Calculated properties

* BaAuUTe3 in Cmcm: r²SCAN+rVV10 ΔEf -1.2 eV per atom